Simulation summary

Calculations on PbSn3Se4 (Cmmm) with r²SCAN+rVV10 yield a Pb 6s PDOS per atom integrated over occupied states of 1.9, an occupied Pb 6s band center relative to the Fermi level of -8.18 eV, a Pb 6p PDOS per atom integrated over occupied states of 1.7, a Sn 5s PDOS per atom integrated over occupied states of 1.9, an occupied Sn 5s band center relative to the Fermi level of -6.33 eV and a Sn 5p PDOS per atom integrated over occupied states of 1.7.

With PBEsol+DMFT at 600 K with a fixed double counting, we obtain for the Mn-Au compound Mn<sub>3</sub>Au (P4/mmm, tetragonal) (double counting: fixed, kelvin: 600) a smaller of the magnetic-ion shares of the valence and conduction band edge states in DMFT, taken as 0 when no gap exists or a wide band sets it of 0.00 % and a DMFT lasting moment m averaged over the Mn sites of 3.70 μ_B.

Calculations on Ni2Se2BrCl (Pmm2) with r²SCAN+rVV10 yield a ΔH<sub>f</sub> of -0.52 eV per atom.

Calculations on barium strontium bismuth oxide (Ba<sub>2</sub>SrBiO<sub>6</sub>) (P-31c, trigonal) with DFT (r2SCAN) yield a Ba 5p PDOS per atom integrated over occupied states of 5.9, an occupied Ba 5p band center relative to the Fermi level of -10.35 eV, a Bi 6s PDOS per atom integrated over occupied states of 1.0, an occupied Bi 6s band center relative to the Fermi level of -7.72 eV, a Bi 6p PDOS per atom integrated over occupied states of 1.1 and an occupied Bi 6p band center relative to the Fermi level of -3.11 eV.

With r²SCAN+rVV10, we obtain for rubidium potassium calcium antimonide (RbKCa<sub>2</sub>Sb<sub>2</sub>) (P4mm, tetragonal) an ab-plane hole mass of 2.1 m0 and an effective mass of holes in the c direction of 19 m0.

Calculations on the V-Pd-Cu compound V<sub>3</sub>PdCu (I4mm, tetragonal) with r²SCAN+SOC yield a N(E) within ~0.2 eV of E<sub>F</sub> of 0.830 states/eV per atom.

Calculations on HfCr2 (Cmcm) with DFT (r2SCAN) yield a ⟨V<sub>Bader</sub>⟩(Hf) of 15.6 Å³ and a ⟨V<sub>Bader</sub>⟩(Cr) of 15.8 Å³.

Calculations on Hg substituting for Al in AlB4N5 (I-4) (1 in 4) with mBJ yield a net spin magnetic moment per cell of 1 μ_B and a maximum local spin moment of 0.146 μ_B.

Calculations on Ba<sub>2</sub>RhTeO<sub>6</sub> (R-3m, rhombohedral) with HSE06+SOC yield a S (undoped, τ ∝ 1/DOS, 900 K) of 830 μV/K.

With r²SCAN+U, we obtain for magnesium iron vanadium oxide (Mg<sub>30</sub>FeVO<sub>32</sub>) (P4/mmm, tetragonal) a valence band edge splitting ΔE<sub>v</sub> between spin channels of 1.06 eV and an onset of opposite-spin states above the bottom of the conduction band of 0.13 eV.

With DFT (r2SCAN), we obtain for La<sub>2</sub>Cu<sub>2</sub>O<sub>2</sub>TeS (P4mm, tetragonal) a frequency of the strongest Raman-active phonon of 100 cm⁻¹, a strongest Raman peak area as % of total spectral area of 28, a Raman efficiency (strongest line) of 580 ×10⁻⁹ per cm per sr, a Raman efficiency summed over all modes of 2100 ×10⁻⁹ per cm per sr and a mean optical dielectric constant of 7.35.

With r²SCAN+rVV10 with HSE06 band edges, we obtain for the cubic GaP (100)/layered perovskite Ca<sub>3</sub>Ti<sub>2</sub>O<sub>7</sub> (100) interface a valence band step from the substrate to the film of 2.79 eV and a conduction band step from the substrate to the film of 0.966 eV.